1. RbBrF2 [P63/mmc]: r²SCAN formation enthalpy -1.92 eV atom⁻¹
2. Sn4Ir3RhSr2 [P-4m2]: r²SCAN formation enthalpy -0.57 eV atom⁻¹
3. SnRhTa4 [I422]: r²SCAN formation enthalpy -0.02 eV atom⁻¹
4. Ba2NdIrO6 [Fm-3m]: r²SCAN formation enthalpy -2.53 eV atom⁻¹